{"formula": "PdSr3", "sg": "Cmcm", "case": "Hf at the Sr position (HfSr) (14-fold site), substituted fraction x = 1/18", "xc": "r2SCAN meta-GGA", "unit-cell edge length a [Å]": 4.221, "b-axis lattice constant [Å]": 14.07, "lattice parameter c [Å]": 10.38, "mean dopant–neighbour distance over the 2 closest atoms [Å]": 2.548, "lattice volume change on a per-atom basis [%]": -2.722}